Calculated properties

Within HSE06+D3, trigonal Ga3Se2S [P3m1] is found to have a volume of the unit cell (12 atoms) of 287.6 Å³.
Within r2SCAN, tetragonal LiCuIn4 [I422] is found to have a volume of the unit cell (Z = 2) of 245.2 Å³.
Within r2SCAN, tetragonal YZr2SbO4 [P4/mmm] is found to have a volume of the unit cell (Z = 1) of 120.1 Å³ and a volume per atom of 15.01 Å³.
Within HSE06, tetragonal TaZnGaMg [I-4m2] is found to have a volume of the unit cell (8 atoms) of 132.3 Å³ and a volume per atom of 16.54 Å³.
Sc4O2S3 [P63/mmc] was studied in r²SCAN+rVV10, where its volume of the unit cell equals 276.8 Å³ and its number of atoms in the cell equals 18.
Within MACE-MPA-0 (machine-learned potential), triclinic Mg2As2O7 [P-1] is found to have a volume of the unit cell of 272.6 Å³, a number of formula units Z of 2 and a volume per atom of 12.39 Å³.
Within r2SCAN, orthorhombic LiMgAl3P4 [Pmn21] is found to have a volume of the unit cell of 351.0 Å³ and a number of formula units Z of 2.
Within PET-MAD-S 1.6 (machine-learned potential), monoclinic Mg2La2Ag2Si3Ge [C2] is found to have a volume of the unit cell of 414.0 Å³ and a number of atoms in the cell of 20.
Within PBEsol, trigonal InAlSb2 [P3m1] is found to have a volume of the unit cell (4 atoms) of 127.4 Å³ and a volume per atom of 31.86 Å³.
TaZrSi2 [R-3m] was studied in MACE-MPA-0 (machine-learned potential), where its volume of the unit cell (hexagonal axes) equals 215.2 Å³, its number of formula units Z equals 3 and its volume per atom equals 17.93 Å³.
cubic Cs2SrCdCl6 [Fm-3m] was studied in PBEsol+D3(BJ), where its volume of the unit cell equals 1217 Å³ and its number of formula units Z equals 4.
Within r2SCAN, trigonal Ga2BAs3 [P3m1] is found to have a volume of the unit cell of 118.5 Å³ and a number of formula units Z of 1.
chalcopyrite MgGeP2 was studied in LDA, where its volume of the unit cell (16 atoms) equals 342.2 Å³.
Within r²SCAN+SOC, orthorhombic Ta2NbW5 [Cmmm] is found to have a volume of the unit cell of 529.5 Å³ and a number of formula units Z of 4.
rhombohedral Sr2BiI [R-3m] was studied in r²SCAN+rVV10, where its volume of the unit cell (hexagonal axes, 12 atoms) equals 483.2 Å³ and its volume per atom equals 40.27 Å³.
Within HSE06+D3(BJ), V2TiMoS8 [Pmm2] is found to have a volume of the unit cell (Z = 1) of 200.1 Å³.